We ran DFT (r2SCAN) on CaMgP2O7 (space group P-1) (600 K) and found that its lattice thermal conductivity (κl) along [100] is 1.6 W/(m·K), its b-direction phonon thermal conductivity kph is 1.8 W/(m·K) and its κL along c is 1.5 W/(m·K).

When Ag2CdSiSe2S2 (space group Fmm2) (300 K) is calculated with DFT (r2SCAN), the κL is 0.58 W/(m·K), the lattice thermal conductivity without isotope scattering is 0.58 W/(m·K), the κph with boundary scattering for 100 nm grains is 0.48 W/(m·K), the lattice heat diffusivity is 0.36 mm²/s, the isochoric heat capacity per unit volume is 1.59 MJ/(m³ K) and the anharmonic phonon linewidth as a percentage of phonon frequency (weighted by heat capacity) is 6.4.

We ran r2SCAN+U on NiAlCrO4 (space group P41) (600 K) and found that its κL is 4.8 W/(m·K), its lattice thermal conductivity without isotope scattering is 4.8 W/(m·K), its κph with boundary scattering for 100 nm grains is 4.1 W/(m·K), its lattice heat diffusivity is 1.3 mm²/s, its isochoric heat capacity per unit volume is 3.81 MJ/(m³ K) and its anharmonic phonon linewidth as a percentage of phonon frequency (weighted by heat capacity) is 2.2.

When ScV(PO4)2 (space group C2/m) (300 K) is calculated with r2SCAN+U, the lattice thermal conductivity (κl) along [100] is 9.9 W/(m·K), the b-direction phonon thermal conductivity kph is 16 W/(m·K) and the κL along c is 11 W/(m·K).

We ran DFT (r2SCAN) on wurtzite-derived MnGeN2 (300 K) and found that its κL is 42 W/(m·K), its lattice thermal conductivity without isotope scattering is 44 W/(m·K), its κph with boundary scattering for 100 nm grains is 14 W/(m·K), its lattice heat diffusivity is 17 mm²/s, its isochoric heat capacity per unit volume is 2.53 MJ/(m³ K) and its anharmonic phonon linewidth as a percentage of phonon frequency (weighted by heat capacity) is 0.69.

When LaEuI4 (space group C2/c) (at 300 K) is calculated with r2SCAN+rVV10, the κL is 0.73 W/(m·K), the lattice thermal conductivity without isotope scattering is 0.73 W/(m·K), the κph with boundary scattering for 100 nm grains is 0.61 W/(m·K), the lattice heat diffusivity is 0.68 mm²/s, the isochoric heat capacity per unit volume is 1.07 MJ/(m³ K) and the anharmonic phonon linewidth as a percentage of phonon frequency (weighted by heat capacity) is 2.9.

When GeSiSe3 (space group P-31m) (300 K) is calculated with r2SCAN+rVV10 (remark: metallic, and in good metals electrons carry most of the heat; the lattice part leaves out scattering by electrons, so may be too high), the lattice thermal conductivity (κl) along [100] is 3.5 W/(m·K), the b-direction phonon thermal conductivity kph is 3.5 W/(m·K) and the κL along c is 1.1 W/(m·K).

We ran DFT (r2SCAN) on NaInGe2O6 pyroxene (600 K) and found that its κL is 1.9 W/(m·K), its lattice thermal conductivity without isotope scattering is 1.9 W/(m·K), its κph with boundary scattering for 100 nm grains is 1.7 W/(m·K), its lattice heat diffusivity is 0.63 mm²/s, its isochoric heat capacity per unit volume is 3.02 MJ/(m³ K) and its anharmonic phonon linewidth as a percentage of phonon frequency (weighted by heat capacity) is 7.3.